Computed values

[r²SCAN+rVV10] orthorhombic BaSrMgAsP in Cmc2₁: a-axis electron effective mass = 0.19 m_0, m_e* along c = 0.75 m_0, electron effective mass along [010] = 0.97 m_0